Simulation summary

## SnGaEu (P63/mmc)
r2SCAN results
main component V_zz of the EFG tensor at Ga: 4.18 ×10²¹ V/m²
EFG asymmetry parameter η at the Ga site: 0.01
Ga quadrupolar coupling magnitude: 17.3 MHz
highest ν_NQR(Ga): 8.64 MHz
main component V_zz of the EFG tensor at Sn: -8.74 ×10²¹ V/m²
EFG asymmetry parameter η at the Sn site: 0.01